DFT results

compound	space group	theory	result
ReMo	P3m1	PET-OMAD-S (machine-learned potential)	cell volume (4 atoms) 60.32 Å³
Rb2TlNp2O7	P-1	r2SCAN+U	cell volume 425.5 Å³; number of formula units Z 2
TiLi5As3	P2_1/c	HSE06	conventional cell volume (36 atoms) 662.8 Å³
Mg2Hg2Zn3Te7	R3m	GGA-PBEsol	unit cell volume (hexagonal axes, 42 atoms) 1314 Å³
YAcSr2O4I2	Amm2	GGA-PBEsol	volume of the conventional unit cell 470.7 Å³; number of atoms in the cell 20
zinc monoxide	P3m1	PET-OMat-S (machine-learned potential)	volume of the unit cell (Z = 6) 148.8 Å³; volume per atom 12.40 Å³
SMoO6	P42_12	GGA-PBEsol	cell volume (Z = 2) 214.4 Å³
Mo3W2Nb	Cmmm	PET-MAD-S 1.6 (machine-learned potential)	volume of the unit cell 193.8 Å³; number of formula units Z 2
CsKFe2Cl8	C2/m	r2SCAN+U+rVV10	cell volume (24 atoms) 763.0 Å³
Al7S10	R32	r²SCAN	unit cell volume (hexagonal axes) 2317 Å³; number of atoms in the cell 102
Al5InAg	P4/mmm	PET-MAD-S 1.6 (machine-learned potential)	cell volume V (Z = 1) 132.8 Å³
HgMoCs2F6	Fm-3m	MACE-MPA-0 (machine-learned potential)	cell volume V 1032 Å³; number of atoms in the cell 40; volume per atom 25.80 Å³
CuAuLaCa	Amm2	r2SCAN+rVV10	cell volume V (Z = 2) 200.3 Å³
Ca4YScS6	C2/m	r²SCAN	cell volume V 516.7 Å³; number of atoms in the cell 24
TaHf2S2Se4	P3m1	rev-vdW-DF2	volume of the conventional unit cell (9 atoms) 205.1 Å³; volume per atom 22.79 Å³
Al5NiWTa	Pmm2	MACE-MPA-0 (machine-learned potential)	volume of the unit cell 116.9 Å³; number of formula units Z 1; volume per atom 14.61 Å³